Calculated properties

1. La2ZnGe3Si3 (No. 38): PBEsol unit cell volume 370.2 Å³, number of atoms in the cell 18
2. CaHgBr2 (R-3m): LDA unit cell volume (hexagonal axes, Z = 3) 425.6 Å³, volume per atom 35.47 Å³
3. Au4H4Se3S (No. 8): rVV10 unit cell volume 496.1 Å³, number of atoms in the cell 24, volume per atom 20.67 Å³
4. Bi7Sb3 (R3m): r2SCAN+rVV10 unit cell volume (hexagonal axes, 30 atoms) 1025 Å³
5. HfVNbN3 (No. 107): r²SCAN unit cell volume (12 atoms) 126.9 Å³
6. ordered SrSe0.5Te0.5 (No. 160): SG4 unit cell volume (hexagonal axes, 12 atoms) 397.6 Å³, volume per atom 33.13 Å³
7. CuVP2O8 (No. 11): PBE+U unit cell volume 293.5 Å³, number of formula units Z 2
8. Li3Bi (No. 87): PBE unit cell volume (Z = 8) 756.2 Å³
9. EuLi4P3 (No. 123): r²SCAN unit cell volume 137.2 Å³, number of formula units Z 1
10. SnMoSSe3 (No. 8): PBE+D3(BJ) unit cell volume (24 atoms) 526.0 Å³
11. AgCoP (No. 129): PBEsol unit cell volume 80.73 Å³, number of formula units Z 2, volume per atom 13.46 Å³
12. MgCdPbGeO6 (No. 146): PET-OMat-S (machine-learned potential) unit cell volume (hexagonal axes, Z = 3) 362.5 Å³
13. Co2FeRuS5 (Pca21): r2SCAN+rVV10 unit cell volume (Z = 8) 1211 Å³, volume per atom 16.82 Å³
14. CuCoSnSe4 (No. 74): HSE06 unit cell volume (28 atoms) 585.3 Å³
15. ordered Hg0.4Zn0.6S0.4Te0.6 (No. 44): PBEsol+U unit cell volume (20 atoms) 523.1 Å³
16. Nb2MoAl (P42/mmc): PET-MAD-S 1.6 (machine-learned potential) unit cell volume 268.2 Å³, number of atoms in the cell 16
17. rock-salt PbTe (Fm-3m): GFN1-xTB (tight binding) unit cell volume (Z = 4) 241.3 Å³, volume per atom 30.16 Å³
18. MgZn5P (No. 123): PBEsol unit cell volume (Z = 1) 111.3 Å³, volume per atom 15.89 Å³
19. Ca2Zn2S3Se (Pm): AM05 unit cell volume 193.6 Å³, number of formula units Z 1
20. CaAlSn (No. 187): r²SCAN unit cell volume (Z = 2) 158.1 Å³
21. PbZn7S7Se (No. 156): PBEsol unit cell volume (16 atoms) 334.0 Å³, volume per atom 20.87 Å³
22. Li3VO4 (I-42m): PBE unit cell volume (Z = 2) 173.9 Å³, volume per atom 10.87 Å³
23. 3R-NbSe2: GFN1-xTB (tight binding) (remark: doubtful: it relaxed to a cell whose proportions differ from the given one's by over 8%) unit cell volume (hexagonal axes) 158.9 Å³, number of atoms in the cell 9
24. TaTi2VSi4 (No. 25): PET-OMAD-S (machine-learned potential) (remark: doubtful: it relaxed to a cell whose proportions differ from the given one's by over 8%) unit cell volume (Z = 1) 115.4 Å³
25. ordered InTe0.25Se0.5S0.25 (No. 156): PBEsol+D3(BJ) unit cell volume (8 atoms) 223.4 Å³
26. Cs2CuScCl6 (No. 225): HSE06 unit cell volume (40 atoms) 1084 Å³
27. ZrW2 (No. 227): r²SCAN unit cell volume 444.5 Å³, number of formula units Z 8
28. DyAsTe (No. 62): r2SCAN+rVV10 unit cell volume (Z = 4) 298.0 Å³
29. AgB (No. 166): HSE06 unit cell volume (hexagonal axes) 148.3 Å³, number of formula units Z 6, volume per atom 12.36 Å³
30. Ca7MgV8O16 (C2/m): r²SCAN unit cell volume 719.4 Å³, number of atoms in the cell 64
31. antifluorite Li2Te: B3LYP unit cell volume 282.2 Å³, number of formula units Z 4, volume per atom 23.52 Å³
32. SrPdTe (No. 109): PBEsol0 unit cell volume (12 atoms) 315.2 Å³